First-principles data

[rVV10] C4H6N4O3Se2 (#2), -0.8% biaxial strain in the (100) plane: mean atomic volume = 11.2 Å^3/atom
[PET-OMat-S (machine-learned potential)] AlIn3SbAs3 (#38): K0 = 49 GPa
[DFT (r2SCAN)] KNaTeO3·3H2O (P31c), at 300 K: lattice thermal conductivity κL in the a direction = 1.4 W m⁻¹ K⁻¹, κL along b = 1.4 W m⁻¹ K⁻¹, κL,c = 1.4 W m⁻¹ K⁻¹
[r²SCAN+rVV10] C5H9NO3 (#14): formation energy per atom = -0.47 eV/atom
[DFT (r2SCAN)] zirconium digermanide (#63): relative increase in electrical resistivity with temperature at room temperature = 0.37 % per K, volume resistivity at 77 K = 3.5 μΩ-cm, ρ_wire (8 nm, 300 K, best of three axes) = 41 μΩ-cm, current-weighted MFP at room temperature = 10 nm, Drude momentum relaxation time at room temperature = 14 fs, electronic thermal conductivity from the Wiedemann–Franz law at room temperature = 27 W m⁻¹ K⁻¹
[DFT-PBEsol] Hg4S2SeTe (#8), on the lattice of Pb4S2SeTe: mean nearest-neighbour (NN) spacing = 2.574 angstrom, average of the 6 shortest interatomic distances from the Hg site = 3.057 angstrom
[DFT (r2SCAN)] Ni5Ge (C2/m), (100) surface, ending in half a plane of NiGe over 2 Ni: WF = 4.78 eV
[DFT (r2SCAN)] Mn2P3 (C2/m): slope of ln(magnetic moment) vs. ln(volume) = 2.36, B = 73.0 GPa
[DFT (r2SCAN)] Ag2BaSiSeS3 (#1): single-crystal elastic constant C44 = 18.5 GPa, single-crystal elastic constant C55 = 17.3 GPa, single-crystal elastic constant C66 = 20.0 GPa, single-crystal elastic constant C14 = -5.5 GPa, single-crystal elastic constant C15 = 7.7 GPa, single-crystal elastic constant C16 = -7.7 GPa
[DFT (r2SCAN)] LaTeBr (P4/nmm), on the lattice of LaTeCl (remark: without LO-TO splitting): highest optical phonon frequency at Γ = 191 cm^-1
[r²SCAN+rVV10] AlInTe3 (#9), at 600 K: lattice thermal conductivity κL = 1.1 W m⁻¹ K⁻¹, κ_lat without phonon-isotope scattering = 1.1 W m⁻¹ K⁻¹, polycrystalline lattice thermal conductivity (100 nm grain size) = 0.82 W m⁻¹ K⁻¹, lattice thermal diffusivity (D_lat) = 0.93 mm²/s, volumetric heat capacity at constant volume = 1.20 MJ/(m³ K), heat-capacity-weighted mean anharmonic linewidth relative to frequency (%) = 2.8
[r²SCAN+rVV10] Pm-3m ZrRu(100) on Fm-3m TaC(100), fit 2: interface separation energy = 5.25 J m⁻², shortest nearest-neighbor distance across the interface = 2.05 angstrom, contact potential difference V_CPD = 0.437 eV